Formula & Space group & Theory & Result \\
\hline
Rb$_{2}$HOBr & P2$_{1}$/m & HSE06 & cell volume V (10 atoms) 271.6 Å³; volume per atom 27.16 Å³ \\
LaYTi$_{2}$O$_{6}$ & P4/mmm & PBE & volume of the unit cell (10 atoms) 120.5 Å³ \\
NiSi$_{3}$P$_{4}$ & P$\bar{4}$3m & r2SCAN+rVV10 & volume of the unit cell 137.8 Å³; number of atoms in the cell 8 \\
NaLiSc$_{2}$Te$_{4}$ & R$\bar{3}$m & r2SCAN+rVV10 & unit cell volume (hexagonal axes) 650.2 Å³; number of formula units Z 3 \\
In$_{2}$GaAlAs$_{4}$ & R3m & PET-OMAD-S+D3(BJ) (machine-learned potential) & cell volume V (hexagonal axes) 592.8 Å³; number of formula units Z 3 \\
LuTaN$_{2}$ & P6$_{3}$/mmc & r²SCAN & unit cell volume 92.40 Å³; number of atoms in the cell 8 \\
Rb2PtF6 & P-3m1 & SevenNet-0 (machine-learned potential) & unit-cell volume 160.5 Å³; number of formula units Z 1 \\
Ba$_{2}$Au$_{3}$Ge & Pmm2 & BLYP & conventional cell volume 181.4 Å³; number of formula units Z 1 \\
GaSeCl & P21/m & rVV10 & unit-cell volume (6 atoms) 157.3 Å³; volume per atom 26.22 Å³ \\
LaPt$_{4}$Zn & P$\bar{6}$m2 & optB88-vdW & cell volume (6 atoms) 114.1 Å³; volume per atom 19.02 Å³ \\
Fe3Si2O8 & P21/c & r²SCAN & unit cell volume (Z = 2) 282.4 Å³ \\
Ba$_{2}$GdPaO$_{6}$ & Fm$\bar{3}$m & r²SCAN & volume of the unit cell 696.0 Å³; number of formula units Z 4; volume per atom 17.40 Å³ \\
AcFe2Al9 & P6/mmm & r²SCAN & unit cell volume (12 atoms) 211.6 Å³ \\
Fe$_{3}$Al$_{2}$Pb & P$\bar{3}$m1 & WC & unit cell volume 78.97 Å³; number of formula units Z 1 \\
Ta$_{2}$WRh & Fm$\bar{3}$m & r²SCAN & volume of the conventional unit cell 261.1 Å³; number of formula units Z 4 \\
Bi$_{2}$ZrF$_{11}$ & Ibam & r²SCAN & unit-cell volume (56 atoms) 878.1 Å³; volume per atom 15.68 Å³ \\